Compound	Symmetry	Theory	Result
rhombohedral SrCaRhGa	R3m, rhombohedral	r²SCAN+rVV10	ħω_p 4.02 eV; rms band velocity at the Fermi level 5.35 ×10⁵ m/s; product of resistivity and mean free path 17.2 ×10⁻¹⁶ Ω m²; lowest plasma frequency ω_p 3.49 eV; maximum plasma frequency 4.27 eV; figure of merit ρλ along the optimal transport axis 16.1 ×10⁻¹⁶ Ω m²
orthorhombic Y₁₁Zn₄Al₉	Cmmm, orthorhombic	r²SCAN	ħω_p 2.44 eV; rms band velocity at the Fermi level 3.22 ×10⁵ m/s; product of resistivity and mean free path 29.0 ×10⁻¹⁶ Ω m²; lowest plasma frequency ω_p 1.65 eV; maximum plasma frequency 3.51 eV; figure of merit ρλ along the optimal transport axis 15.3 ×10⁻¹⁶ Ω m²
Zr2Ni6Ge	P-3m1	r²SCAN	ħω_p 3.28 eV; rms band velocity at the Fermi level 2.86 ×10⁵ m/s; product of resistivity and mean free path 14.5 ×10⁻¹⁶ Ω m²; lowest plasma frequency ω_p 2.92 eV; maximum plasma frequency 3.91 eV; figure of merit ρλ along the optimal transport axis 12.6 ×10⁻¹⁶ Ω m²
orthorhombic Sc₂Pd₂Al	Immm, orthorhombic	r²SCAN	ħω_p 4.26 eV; rms band velocity at the Fermi level 4.58 ×10⁵ m/s; product of resistivity and mean free path 13.4 ×10⁻¹⁶ Ω m²; lowest plasma frequency ω_p 2.25 eV; maximum plasma frequency 5.50 eV; figure of merit ρλ along the optimal transport axis 9.44 ×10⁻¹⁶ Ω m²
monoclinic Tl₃Th₂PuTe₆	C2/m, monoclinic	r²SCAN+rVV10	ħω_p 1.41 eV; rms band velocity at the Fermi level 2.59 ×10⁵ m/s; product of resistivity and mean free path 65.9 ×10⁻¹⁶ Ω m²; lowest plasma frequency ω_p 0.27 eV; maximum plasma frequency 1.73 eV; figure of merit ρλ along the optimal transport axis 44.3 ×10⁻¹⁶ Ω m²
Ni5ZnTe	P4/mmm	r²SCAN	ħω_p 2.23 eV; rms band velocity at the Fermi level 2.56 ×10⁵ m/s; product of resistivity and mean free path 29.3 ×10⁻¹⁶ Ω m²; lowest plasma frequency ω_p 2.05 eV; maximum plasma frequency 2.54 eV; figure of merit ρλ along the optimal transport axis 27.2 ×10⁻¹⁶ Ω m²
cubic Sc₃AuC	Pm-3m, cubic	r²SCAN	ħω_p 3.06 eV; rms band velocity at the Fermi level 3.42 ×10⁵ m/s; product of resistivity and mean free path 19.5 ×10⁻¹⁶ Ω m²; current spin polarization -22 %
monoclinic La₃Al₄Ge₂	C2/m, monoclinic	r²SCAN	ħω_p 3.18 eV; rms band velocity at the Fermi level 5.38 ×10⁵ m/s; product of resistivity and mean free path 27.2 ×10⁻¹⁶ Ω m²; lowest plasma frequency ω_p 2.56 eV; maximum plasma frequency 3.46 eV; figure of merit ρλ along the optimal transport axis 23.0 ×10⁻¹⁶ Ω m²
tetragonal Rh₂In₂Sn	P4/mbm, tetragonal	r²SCAN	ħω_p 4.64 eV; rms band velocity at the Fermi level 6.16 ×10⁵ m/s; product of resistivity and mean free path 14.9 ×10⁻¹⁶ Ω m²; lowest plasma frequency ω_p 4.53 eV; maximum plasma frequency 4.87 eV; figure of merit ρλ along the optimal transport axis 14.0 ×10⁻¹⁶ Ω m²
orthorhombic Y₃AuTe₂	Fddd, orthorhombic	r²SCAN+rVV10	ħω_p 1.60 eV; rms band velocity at the Fermi level 1.98 ×10⁵ m/s; product of resistivity and mean free path 42.2 ×10⁻¹⁶ Ω m²; lowest plasma frequency ω_p 1.41 eV; maximum plasma frequency 1.71 eV; figure of merit ρλ along the optimal transport axis 38.0 ×10⁻¹⁶ Ω m²
LaNi2RuGa4	R-3m	r²SCAN	ħω_p 3.99 eV; rms band velocity at the Fermi level 4.60 ×10⁵ m/s; product of resistivity and mean free path 15.1 ×10⁻¹⁶ Ω m²; lowest plasma frequency ω_p 2.40 eV; maximum plasma frequency 4.59 eV; figure of merit ρλ along the optimal transport axis 11.6 ×10⁻¹⁶ Ω m²
Pd8Si2As	C2/m	r²SCAN	ħω_p 4.72 eV; rms band velocity at the Fermi level 6.10 ×10⁵ m/s; product of resistivity and mean free path 14.3 ×10⁻¹⁶ Ω m²; lowest plasma frequency ω_p 3.72 eV; maximum plasma frequency 5.40 eV; figure of merit ρλ along the optimal transport axis 12.1 ×10⁻¹⁶ Ω m²
tetragonal Pd₂Al₃	I4/mmm, tetragonal	r²SCAN	ħω_p 6.12 eV; rms band velocity at the Fermi level 9.47 ×10⁵ m/s; product of resistivity and mean free path 13.1 ×10⁻¹⁶ Ω m²; lowest plasma frequency ω_p 5.12 eV; maximum plasma frequency 6.56 eV; figure of merit ρλ along the optimal transport axis 11.9 ×10⁻¹⁶ Ω m²
tetragonal Cu₄CrS₄	I-42m, tetragonal	r²SCAN	ħω_p 0.99 eV; rms band velocity at the Fermi level 1.55 ×10⁵ m/s; product of resistivity and mean free path 83.3 ×10⁻¹⁶ Ω m²; lowest plasma frequency ω_p 0.69 eV; maximum plasma frequency 1.11 eV; figure of merit ρλ along the optimal transport axis 68.9 ×10⁻¹⁶ Ω m²
orthorhombic Ti₂Fe₂Zn	Immm, orthorhombic	r²SCAN	ħω_p 3.80 eV; rms band velocity at the Fermi level 3.13 ×10⁵ m/s; product of resistivity and mean free path 11.8 ×10⁻¹⁶ Ω m²; lowest plasma frequency ω_p 3.22 eV; maximum plasma frequency 4.33 eV; figure of merit ρλ along the optimal transport axis 10.7 ×10⁻¹⁶ Ω m²
monoclinic Yb₂RhRuO₆	C2/m, monoclinic	r²SCAN	ħω_p 0.72 eV; rms band velocity at the Fermi level 0.47 ×10⁵ m/s; product of resistivity and mean free path 57.8 ×10⁻¹⁶ Ω m²; lowest plasma frequency ω_p 0.37 eV; maximum plasma frequency 0.85 eV; figure of merit ρλ along the optimal transport axis 43.8 ×10⁻¹⁶ Ω m²
Hf2NiZnN	P4/nmm	r²SCAN	ħω_p 4.73 eV; rms band velocity at the Fermi level 5.94 ×10⁵ m/s; product of resistivity and mean free path 14.0 ×10⁻¹⁶ Ω m²; lowest plasma frequency ω_p 1.41 eV; maximum plasma frequency 5.71 eV; figure of merit ρλ along the optimal transport axis 9.67 ×10⁻¹⁶ Ω m²
monoclinic MnFe₃P₄	Pm, monoclinic	r²SCAN	ħω_p 1.68 eV; rms band velocity at the Fermi level 1.64 ×10⁵ m/s; product of resistivity and mean free path 33.1 ×10⁻¹⁶ Ω m²; lowest plasma frequency ω_p 1.25 eV; maximum plasma frequency 2.09 eV; figure of merit ρλ along the optimal transport axis 18.2 ×10⁻¹⁶ Ω m²
orthorhombic SrPdAl	Pnma, orthorhombic	r²SCAN	ħω_p 3.66 eV; rms band velocity at the Fermi level 5.14 ×10⁵ m/s; product of resistivity and mean free path 20.1 ×10⁻¹⁶ Ω m²; lowest plasma frequency ω_p 2.63 eV; maximum plasma frequency 4.81 eV; figure of merit ρλ along the optimal transport axis 11.8 ×10⁻¹⁶ Ω m²
Y6Ni2N	P21/c	r²SCAN	ħω_p 1.69 eV; rms band velocity at the Fermi level 1.56 ×10⁵ m/s; product of resistivity and mean free path 29.4 ×10⁻¹⁶ Ω m²; lowest plasma frequency ω_p 1.57 eV; maximum plasma frequency 1.79 eV; figure of merit ρλ along the optimal transport axis 25.7 ×10⁻¹⁶ Ω m²